Simulation summary

Cl8InLi5 (F-43m, cubic) | r²SCAN shifted to the HSE06 gap | refractive index at long wavelengths: 1.70 | electronic permittivity: 2.90 | refractive index at 589 nm: 1.73 | Abbe number: 39 | onset of direct absorption at 1 per μm: 4.43 eV | computed onset above band gap: 0.55 eV
amorphous Sn43Ge29In28 oxide | r²SCAN+rVV10 (remark: a learned potential made the glass) | harmonic heat capacity (100 K): 0.167 J/(g K) | harmonic heat capacity (150 K): 0.248 J/(g K) | harmonic heat capacity (200 K): 0.312 J/(g K) | harmonic heat capacity (250 K): 0.360 J/(g K) | harmonic heat capacity (300 K): 0.396 J/(g K) | harmonic heat capacity (400 K): 0.444 J/(g K)
MgIrAs (Pnma) | r²SCAN | mean interband ε2 from 800 to 2500 nm: 23
CIF3 (Cmce) | HSE | computed band gap: 4.6 eV
ZnSnSb2(100)/AlSb(100) heterojunction, lattice match 2 | r²SCAN+rVV10 (remark: not checked against measurements) | valence offset (film less substrate): 0.50 eV | conduction offset (film less substrate): -0.70 eV
Cu3As4O6F6 (Cm) | r²SCAN | volume: 13 Å³ per atom
Ge2LaNiRh (P4/nmm, tetragonal) | r²SCAN | absorption of a small sphere in water (400 to 700 nm): 17 μm²/μm³ | absorption of a small sphere in water (700 to 1350 nm): 6.6 μm²/μm³
CuSnY (P63mc, hexagonal) | r²SCAN | density: 6.98 g/cm³ | energy above competing phases: 8 meV/atom | cohesive energy: 4.43 eV/atom | states at Fermi level: 0.12 per eV per atom
Ba3Pt2Sn7 (Cmmm, orthorhombic) | r²SCAN | elastic constant (C11): 95.9 GPa | elastic constant (C12): 42.4 GPa | elastic constant (C13): 34.1 GPa | elastic constant (C22): 105 GPa | elastic constant (C23): 33.7 GPa | elastic constant (C33): 85.8 GPa
TlYS4 (I4/mcm) | HSE | computed band gap: 1.9 eV
CrCu6O8 (Pm-3, cubic) | r²SCAN+U | volume: 10 Å³ per atom
CdGeO5Sn (C2/c, monoclinic) | r²SCAN | nearest neighbours (Ge–O): 1.75 Å | nearest neighbours (Sn–O): 2.00 Å | nearest neighbours (Cd–O): 2.18 Å